First-principles data

Dy3FeGaS7 in P63 / r²SCAN / volume of the conventional unit cell 491.0 Å³ / number of formula units Z 2 / volume per atom 20.46 Å³
AlBeSiAs₃ in C2, no. 5 / r²SCAN / volume of the unit cell 2919 Å³ / number of atoms in the cell 144
CdBe₃Te₄ in Cm, no. 8 / r²SCAN / unit cell volume 410.9 Å³ / number of atoms in the cell 16
BaSiN₂ in P6̄m2, no. 187 / rev-vdW-DF2 / cell volume V (4 atoms) 91.27 Å³ / volume per atom 22.82 Å³
Lu₂BaTe₄ in Pnma, no. 62 / r²SCAN / unit cell volume (Z = 4) 967.4 Å³
Zn₂P₂Se₆ in C2/m, no. 12 / HSE06+D3 / volume of the unit cell 435.8 Å³ / number of formula units Z 2
Mo₄W₂TaZr in R3̄m, no. 166 / PET-OMat-S (machine-learned potential) / volume of the unit cell (hexagonal axes, 24 atoms) 400.3 Å³
Sn₂Ag₂Sr in P4/nmm, no. 129 / GGA-PBEsol / conventional cell volume 247.4 Å³ / number of atoms in the cell 10
Ag₄₀LuSb₇S₃₂ in Cm, no. 8 / r²SCANh / volume of the unit cell 3416 Å³ / number of atoms in the cell 160 / volume per atom 21.35 Å³
Al2In2SbTe3 in Imm2 / GGA-PBEsol / unit cell volume 422.0 Å³ / number of formula units Z 2
Cs-I / MACE-MPA-0 (machine-learned potential) / cell volume V 277.4 Å³ / number of atoms in the cell 2 / volume per atom 138.7 Å³
Re₈Ge in I4/mmm, no. 139 / BEEF-vdW / volume of the unit cell 271.9 Å³ / number of formula units Z 2
AlInSb₂ in Pna2₁, no. 33 / r²SCAN+rVV10 / volume of the conventional unit cell 507.4 Å³ / number of formula units Z 4
WNi₂O₅ in Cc, no. 9 / r²SCAN+U / unit cell volume 347.2 Å³ / number of atoms in the cell 32 / volume per atom 10.85 Å³
MgCdPb2O4 in Pmm2 / HSE06+D3 (remark: doubtful: it relaxed to a cell whose proportions differ from the given one's by over 8%) / conventional cell volume 151.0 Å³ / number of atoms in the cell 8 / volume per atom 18.88 Å³
Mg₂Na₄Se₃S in Fmm2, no. 42 / GGA-PBEsol / conventional cell volume 1076 Å³ / number of atoms in the cell 40